DFT results

Crystal; Space group; Case; Theory; Remark; Result
SrCaO₂; I4₁/amd; oxygen self-interstitial (Oᵢ); DFT-HSE06; further charges may be stable; "transition level above valence band (0/-2) 3.25 eV; transition level below conduction band (0/-2) 1.77 eV"
Cu2In2Te3S; C2; S vacancy; DFT-HSE06; -; "transition level above valence band (0/-1) 0.94 eV; transition level below conduction band (0/-1) 0.06 eV"
N₅₇.₁₄Si₄₂.₈₆ glass; -; tungsten incorporated on the silicon site (WSi), average over sites; DFT-HSE06; "this method failed its lab check in oxides; a learned potential made the glass"; "transition level above valence band (+1/-1) 2.31 eV; transition level below conduction band (+1/-1) 1.90 eV"
In₂Ti₂O₇; C2/m; hydrogen interstitial (Hᵢ); r²SCAN with HSE06 band edges; -; "transition level above valence band (+1/0) 3.97 eV; transition level below conduction band (+1/0) 0.90 eV"